PtScMg (Cmcm) was studied in DFT (PBEsol), where its unit-cell volume (Z = 4) equals 219.3 Å³ and its volume per atom equals 18.27 Å³.
Sn₃Cu₅ (P6̄m2) was studied in SevenNet-0 (machine-learned potential), where its unit-cell volume equals 137.0 Å³ and its number of formula units Z equals 1.
TaZrSr₂O₆ (Fm3̄m) was studied in hybrid DFT (HSE06), where its unit-cell volume equals 543.7 Å³, its number of atoms in the cell equals 40 and its volume per atom equals 13.59 Å³.
Within r2SCANh, HfTe₇Se₈O₃₂ (P1) is found to have a unit-cell volume (Z = 1) of 742.6 Å³ and a volume per atom of 15.47 Å³.
Within DFT (r2SCAN), NiMnAs (Pnma) is found to have a unit-cell volume (12 atoms) of 166.3 Å³ and a volume per atom of 13.86 Å³.
Ag₂CaF₈ (C2/c) was studied in DFT (r2SCAN), where its unit-cell volume (Z = 4) equals 706.6 Å³.
Within PET-OMat-S (machine-learned potential), FeCo₃ (P3̄m1) is found to have a unit-cell volume of 44.18 Å³, a number of atoms in the cell of 4 and a volume per atom of 11.04 Å³.
MoZr₄N₅ (R3̄m) was studied in DFT (r2SCAN), where its unit-cell volume (hexagonal axes) equals 349.9 Å³, its number of atoms in the cell equals 30 and its volume per atom equals 11.66 Å³.
gallium nitride (P6̄m2) was studied in DFT (PBEsol), where its unit-cell volume (2 atoms) equals 20.20 Å³.
Within hybrid DFT (HSE06), WCu₄Ca₃O₈ (R3̄m) is found to have a unit-cell volume (hexagonal axes, Z = 3) of 696.5 Å³.
Pt₂NiO₆ (C2/c) was studied in r2SCANh, where its unit-cell volume (Z = 16) equals 1777 Å³.
CoMnGe (P6₃/mmc) was studied in DFT (PBEsol), where its unit-cell volume equals 70.38 Å³ and its number of formula units Z equals 2.
Within r2SCAN+rVV10, TeSe₂O₆ (R3) is found to have a unit-cell volume (hexagonal axes, 27 atoms) of 415.0 Å³ and a volume per atom of 15.37 Å³.
Within r2SCAN+rVV10, ThNI (P-3m1) is found to have a unit-cell volume (Z = 2) of 166.4 Å³.
Within DFT (PBEsol), Ru₃Mo₂Co (P6̄m2) is found to have a unit-cell volume (Z = 1) of 81.49 Å³.
ZnCdSe₂ (P4̄m2) was studied in rev-vdW-DF2, where its unit-cell volume equals 105.8 Å³ and its number of formula units Z equals 1.
Within GFN1-xTB (tight binding), zinc-blende AlP (F-43m) is found to have a unit-cell volume of 172.0 Å³, a number of formula units Z of 4 and a volume per atom of 21.50 Å³.
ScCa₄Te₅ (I4/mmm) was studied in r2SCAN+rVV10, where its unit-cell volume equals 606.6 Å³, its number of atoms in the cell equals 20 and its volume per atom equals 30.33 Å³.
Within DFT (r2SCAN), In₄Rh₂YSr (Amm2) is found to have a unit-cell volume (16 atoms) of 361.8 Å³ and a volume per atom of 22.61 Å³.
Within hybrid DFT (HSE06), TiWSi₃C₅ (P3m1) is found to have a unit-cell volume (10 atoms) of 113.3 Å³ and a volume per atom of 11.33 Å³.
Within TM, Ga₃AuAs₂Se₂ (P4̄m2) is found to have a unit-cell volume of 187.4 Å³ and a number of atoms in the cell of 8.
TaFe₇O₁₂ (Cc) was studied in DFT (r2SCAN), where its unit-cell volume equals 832.0 Å³, its number of atoms in the cell equals 80 and its volume per atom equals 10.40 Å³.
Within DFT (r2SCAN), Mo₂VHf₂ (R3̄m) is found to have a unit-cell volume (hexagonal axes) of 260.3 Å³, a number of atoms in the cell of 15 and a volume per atom of 17.35 Å³.
MnHfSb₂ (P3̄m1) was studied in r2SCAN+rVV10, where its unit-cell volume equals 92.12 Å³ and its number of atoms in the cell equals 4.